Computed values

At the r2SCAN+rVV10 level, Ru₂I₅Br in Amm2 shows a partial DOS of Ru 4d states at EF per eV and Ru atom of 0.32, a partial DOS of I 5p states at EF per eV and I atom of 0.11 and a partial DOS of Br 4p states at EF per eV and Br atom of 0.057.